Computed values

According to r2SCAN+rVV10 with HSE06 band edges, YN (100) (Fm-3m) on a Ba3SiO5 (001) (I4/mcm) substrate has a valence band offset of YN with respect to Ba3SiO5 of 0.490 eV and a conduction band offset of YN with respect to Ba3SiO5 of -3.38 eV. According to r2SCAN+rVV10 with HSE06 band edges, Ca4Sb2O (001) (I4/mmm) on a MoSe2 (0001) (P63/mmc) substrate has a valence band offset of Ca4Sb2O with respect to MoSe2 of 0.832 eV and a conduction band offset of Ca4Sb2O with respect to MoSe2 of 0.795 eV. According to r2SCAN+rVV10 with HSE06 band edges, BeTe (100) (F-43m) on a BaS (100) (Fm-3m) substrate has a valence band offset of BeTe with respect to BaS of 0.889 eV and a conduction band offset of BeTe with respect to BaS of 0.208 eV. According to r2SCAN+rVV10, AgGaSe2 (110) (I-42d) on a CdSiAs2 (110) (I-42d) substrate, lattice match 3 (remark: this method missed its lab check) has a valence band offset of AgGaSe2 with respect to CdSiAs2 of -0.33 eV and a conduction band offset of AgGaSe2 with respect to CdSiAs2 of -0.63 eV. At the r2SCAN+rVV10 with HSE06 band edges level, LiF (100) (Fm-3m) on a HoN (100) (Fm-3m) substrate (remark: 4f levels left out) shows a valence band offset of LiF with respect to HoN of -6.23 eV and a conduction band offset of LiF with respect to HoN of 4.79 eV. According to r2SCAN+rVV10 with HSE06 band edges, Pna21 MgGeN2(120) on Cmcm KCuO2(010), fit 2 has a valence band offset of MgGeN2 with respect to KCuO2 of -0.167 eV and a conduction band offset of MgGeN2 with respect to KCuO2 of 1.06 eV. According to r2SCAN+rVV10 with HSE06 band edges, PtS (101) (P42/mmc) on a CaF2 (111) (Fm-3m) substrate has a valence band offset of PtS with respect to CaF2 of 4.48 eV and a conduction band offset of PtS with respect to CaF2 of -3.44 eV. At the r2SCAN+rVV10 with HSE06 band edges level, KHoS2 (10-14) (R-3m) on a ZrO2 (110) (Pca21) substrate (remark: 4f levels left out) shows a valence band offset of KHoS2 with respect to ZrO2 of 1.60 eV and a conduction band offset of KHoS2 with respect to ZrO2 of -0.72 eV. At the r2SCAN+rVV10 with HSE06 band edges level, Rb2HgO2 (001) (I4/mmm) on a Ge (100) (Fd-3m) substrate shows a valence band offset of Rb2HgO2 with respect to Ge of -0.53 eV and a conduction band offset of Rb2HgO2 with respect to Ge of 2.19 eV. At the r2SCAN+rVV10 with HSE06 band edges level, Ba3As2O8 (01-12) (R-3m) on a ZnF2 (100) (P42/mnm) substrate shows a valence band offset of Ba3As2O8 with respect to ZnF2 of 2.02 eV and a conduction band offset of Ba3As2O8 with respect to ZnF2 of 2.13 eV. According to r2SCAN+rVV10 with HSE06 band edges, Sb2Se3 (101) (Pnma) on a Mg3P2 (110) (Ia-3) substrate has a valence band offset of Sb2Se3 with respect to Mg3P2 of 0.22 eV and a conduction band offset of Sb2Se3 with respect to Mg3P2 of -0.67 eV. According to r2SCAN+rVV10 with HSE06 band edges, Li3Sb (100) (Fm-3m) on a MgO (100) (Fm-3m) substrate has a valence band offset of Li3Sb with respect to MgO of 4.34 eV and a conduction band offset of Li3Sb with respect to MgO of -1.32 eV. At the r2SCAN+rVV10 with HSE06 band edges level, Ge (100) (Fd-3m) on a Ba2MgWO6 (100) (Fm-3m) substrate shows a valence band offset of Ge with respect to Ba2MgWO6 of 3.19 eV and a conduction band offset of Ge with respect to Ba2MgWO6 of -0.427 eV. At the r2SCAN+rVV10 with HSE06 band edges level, SrCl2 (111) (Fm-3m) on an InGaSb2 (100) (P-4m2) [zincblende (110)] substrate shows a valence band offset of SrCl2 with respect to InGaSb2 of -3.68 eV and a conduction band offset of SrCl2 with respect to InGaSb2 of 2.86 eV. According to r2SCAN+rVV10 with HSE06 band edges, ScAlN2 (010) (Pmc21) [wurtzite (10-10)] on a GaN (100) (F-43m) substrate has a valence band offset of ScAlN2 with respect to GaN of 0.24 eV and a conduction band offset of ScAlN2 with respect to GaN of 1.45 eV. At the r2SCAN+rVV10 with HSE06 band edges level, Fd-3m ZnAl2O4(110) on P-4m2 AlGaAs2(112) [zincblende (110)] shows a valence band offset of ZnAl2O4 with respect to AlGaAs2 of -3.48 eV and a conduction band offset of ZnAl2O4 with respect to AlGaAs2 of 0.813 eV. According to r2SCAN+rVV10 with HSE06 band edges, ZnSnP2 (110) (I-42d) on an InGaAs2 (112) (P-4m2) [zincblende (110)] substrate, lattice match 2 (remark: not checked against measurements) has a valence band offset of ZnSnP2 with respect to InGaAs2 of -0.45 eV and a conduction band offset of ZnSnP2 with respect to InGaAs2 of 0.71 eV. At the r2SCAN+rVV10 with HSE06 band edges level, Si3N4 (10-10) (P31c) on a Sr2B2O5 (001) (P21/c) substrate shows a valence band offset of Si3N4 with respect to Sr2B2O5 of 0.588 eV and a conduction band offset of Si3N4 with respect to Sr2B2O5 of 0.564 eV. According to r2SCAN+rVV10 with HSE06 band edges, Si (100) (Fd-3m) on a BaZrO3 (100) (Pm-3m) substrate has a valence band offset of Si with respect to BaZrO3 of 3.30 eV and a conduction band offset of Si with respect to BaZrO3 of -0.262 eV. According to r2SCAN+rVV10 with HSE06 band edges, ScAlN2 (010) (Pmc21) [wurtzite (10-10)] on an InSe (0001) (P-6m2) substrate has a valence band offset of ScAlN2 with respect to InSe of 0.339 eV and a conduction band offset of ScAlN2 with respect to InSe of 3.45 eV. At the r2SCAN+rVV10 with HSE06 band edges level, RuSi (100) (P213) on an AgGaTe2 (101) (I-42d) substrate shows a valence band offset of RuSi with respect to AgGaTe2 of 0.328 eV and a conduction band offset of RuSi with respect to AgGaTe2 of -0.0342 eV. According to r2SCAN+rVV10 with HSE06 band edges, NaInS2 (10-14) (R-3m) on a ZnSe (110) (F-43m) substrate has a valence band offset of NaInS2 with respect to ZnSe of -1.15 eV and a conduction band offset of NaInS2 with respect to ZnSe of -0.69 eV. According to r2SCAN+rVV10 with HSE06 band edges, YCrO3 (100) (Pnma) on a SiC (110) (F-43m) substrate has a valence band offset of YCrO3 with respect to SiC of -1.75 eV and a conduction band offset of YCrO3 with respect to SiC of 0.45 eV. According to r2SCAN+rVV10 with HSE06 band edges, In4Sn3O12 (001) (P-1) on a Na2Se (111) (Fm-3m) substrate has a valence band offset of In4Sn3O12 with respect to Na2Se of -1.42 eV and a conduction band offset of In4Sn3O12 with respect to Na2Se of -1.59 eV. At the r2SCAN+rVV10 with HSE06 band edges level, CdSe (10-10) (P63mc) on an Al2O3 (0001) (R-3c) substrate shows a valence band offset of CdSe with respect to Al2O3 of 3.19 eV and a conduction band offset of CdSe with respect to Al2O3 of -3.54 eV. At the r2SCAN+rVV10 with HSE06 band edges level, P-4m2 Ga2AsP(100) [zincblende (110)] on Pm-3m BaSnO3(100) shows a valence band offset of Ga2AsP with respect to BaSnO3 of 2.42 eV and a conduction band offset of Ga2AsP with respect to BaSnO3 of 1.60 eV. At the r2SCAN+rVV10 with HSE06 band edges level, P-31m InSiTe3(0001) on P-3m1 HfS2(0001) shows a valence band offset of InSiTe3 with respect to HfS2 of 1.14 eV and a conduction band offset of InSiTe3 with respect to HfS2 of 0.170 eV. According to r2SCAN+rVV10 with HSE06 band edges, BaSb2O6 (10-12) (P-31m) on a Si (100) (Fd-3m) substrate has a valence band offset of BaSb2O6 with respect to Si of -3.76 eV and a conduction band offset of BaSb2O6 with respect to Si of -0.00939 eV. At the r2SCAN+rVV10 with HSE06 band edges level, InGaAs2 (100) (P-4m2) [zincblende (110)] on an InBr (010) (Cmcm) substrate shows a valence band offset of InGaAs2 with respect to InBr of 0.13 eV and a conduction band offset of InGaAs2 with respect to InBr of -0.62 eV. According to r2SCAN+rVV10 with HSE06 band edges, Fm-3m KBr(100) on I41/amd ZrSiO4(110) has a valence band offset of KBr with respect to ZrSiO4 of 1.58 eV and a conduction band offset of KBr with respect to ZrSiO4 of 0.61 eV. According to r2SCAN+rVV10 with HSE06 band edges, CsF (110) (Fm-3m) on a CdS (110) (F-43m) substrate, lattice match 2 has a valence band offset of CsF with respect to CdS of -2.75 eV and a conduction band offset of CsF with respect to CdS of 2.49 eV. At the r2SCAN+rVV10 with HSE06 band edges level, BaAgP (10-12) (P63/mmc) on a TaRuSb (110) (F-43m) substrate shows a valence band offset of BaAgP with respect to TaRuSb of 0.24 eV and a conduction band offset of BaAgP with respect to TaRuSb of -0.27 eV.